formula & symmetry & system & functional & result \\
\hline
intermetallic La$_4$CuIn$_3$ & Pmm2, no. 25 & +0.5% strain applied along the [010] axis & r2SCAN meta-GGA & density of states within about 0.2 eV of the Fermi level 0.830 states/eV per atom; energy relative to the unstrained cell 0.061 meV/atom; uniaxial stress, positive in tension 0.196 GPa \\
vanadium molybdenum nitride V$_2$Mo$_3$N$_6$ & P6$_3$/mcm, no. 193 & - & r2SCAN meta-GGA & density 7.11 g/cm³; cohesive energy 5.85 eV/atom \\